Simulation summary

At the r2SCAN meta-GGA level, CoGa2S4 in I-4 shows an energy lowering from the most stable collinear to a spiral spin structure of 0.0 meV per magnetic atom, a spin-spiral rotation angle per unit length of 0 ° per nm, a deviation from collinearity of the nearest mutually rotated spins in the spin spiral of 0.00 degrees and a fractional lowering of the spin-twist energy by competing exchange of 60 %.